Computed values

Calculations on BeAl₂O₄ (beryllium aluminum oxide) (P2₁/m) with DFT-PBE yield a volume of the unit cell (Z = 2) of 148.1 Å³.
With LAK, we obtain for Bi1 K1 Se1 Te1 (R3m) a volume of the unit cell (hexagonal axes, 12 atoms) of 422.2 Å³.
With DFT-r2SCAN, we obtain for Ir1 Ru3 (Pmm2) a volume of the unit cell of 54.64 Å³ and a number of atoms in the cell of 4.
With PET-OMat-S (machine-learned potential), we obtain for Ba1 In2 Mg2 Sc1 (P3̄m1) a volume of the unit cell (Z = 1) of 176.3 Å³.